Simulation summary

[PET-OMat-S (machine-learned potential)] Nb6Mo5Rh [Immm]: unit cell volume (Z = 2) = 403.7 Å³
[PET-OMAD-S+D3(BJ) (machine-learned potential)] Zr3TiO8 [I-42m]: unit cell volume = 256.4 Å³, number of formula units Z = 2
[rev-vdW-DF2] Bi3AsTe6 [R3m]: unit cell volume (hexagonal axes, Z = 3) = 992.1 Å³
[MACE-MPA-0 (machine-learned potential)] Zn2Cd5Te7 [R3m]: unit cell volume (hexagonal axes, 42 atoms) = 1459 Å³